DFT results

Calculations on Ag1 Al2 Co4 Cu1 in Cmmm, No. 65 with EAM (force field) yield a cell volume (16 atoms) of 216.2 Å³ and a volume per atom of 13.51 Å³.
With DFT (PBE), we obtain for Co1 Cu2 in P-3m1, No. 164 a cell volume (3 atoms) of 34.80 Å³.
With DFT (PBE), we obtain for Ge1 Si1 Ta1 Ti1 in Pmn21, No. 31 a cell volume (Z = 2) of 129.6 Å³.
Calculations on Ga1 Ge1 in F-43m, No. 216 with PET-OMAD-S (machine-learned potential) yield a cell volume (Z = 4) of 183.6 Å³.
With r2SCAN+U, we obtain for Cl2 Mn1 in P2/m, No. 10 a cell volume (Z = 6) of 412.7 Å³.
Calculations on SnC2Si2 in Cm with DFT-LDA yield a cell volume (Z = 4) of 280.5 Å³.
With DFT (PBE), we obtain for Mo2 S8 Sn1 Ti1 in C2/m, No. 12 a cell volume of 500.6 Å³ and a number of formula units Z of 2.
Calculations on kotulskite (PdTe) with DFT-LDA yield a cell volume of 81.75 Å³, a number of formula units Z of 2 and a volume per atom of 20.44 Å³.
Calculations on Co2 Ge2 Zr1 in I4/mmm, No. 139 with DFT (PBEsol) yield a cell volume of 141.7 Å³, a number of atoms in the cell of 10 and a volume per atom of 14.17 Å³.
Calculations on ZrTa3C4 in Pmmm with optB88-vdW yield a cell volume (Z = 1) of 92.17 Å³.
Calculations on Ru2 Sc1 Si2 in Pbcm, No. 57 with DFT (PBEsol) yield a cell volume (20 atoms) of 287.6 Å³.
Calculations on F3 In1 Ta1 in P-1, No. 2 with r2SCAN meta-GGA yield a cell volume of 1435 Å³ and a number of atoms in the cell of 80.